DFT results

LaCrSi [Pnma] by r2SCAN => rigidity modulus 47.6 GPa, elastic modulus (E) 116 GPa, ν 0.22, density ρ 5.51 g/cm3, B 68.3 GPa, universal anisotropy factor AU 0.41
orthorhombic Ca₃SnH₂ [Cmcm] by r2SCAN => rigidity modulus 27.6 GPa, elastic modulus (E) 66.8 GPa, ν 0.21, density ρ 3.04 g/cm3, B 37.7 GPa, universal anisotropy factor AU 0.42
TiPd3 [P63/mmc] by LDA => rigidity modulus 79 GPa, elastic modulus (E) 213 GPa
tetragonal Hf₂ZrAl₂ [P4/mbm] by r2SCAN => rigidity modulus 79.0 GPa, elastic modulus (E) 194 GPa, ν 0.23, density ρ 8.38 g/cm3, B 118 GPa, universal anisotropy factor AU 0.52
KNa2 [P63/mmc] by r2SCAN => rigidity modulus 3 GPa, elastic modulus (E) 7 GPa
orthorhombic Mo₂Si₂O₇ [Fdd2] by r2SCAN+U => rigidity modulus 73 GPa, elastic modulus (E) 191 GPa
Ba2ScGeO6 [Fm-3m] by r2SCAN => rigidity modulus 81.2 GPa, elastic modulus (E) 207 GPa, ν 0.28, density ρ 6.16 g/cm3, B 154 GPa, universal anisotropy factor AU 0.01
monoclinic Cs₂PtI₄Cl₂ [C2/m] by r2SCAN => rigidity modulus 5 GPa, elastic modulus (E) 12 GPa